[r2SCAN shifted to the HSE06 gap] hexagonal GdHPo (space group P-6m2): calculated onset above band gap = 0.06 eV, onset of direct absorption at 10 per μm = 2.49 eV, direct absorption at 589 nm = 0.00 per μm, efficiency of an ideal solar cell 0.5 μm thick by direct absorption = 18.1 %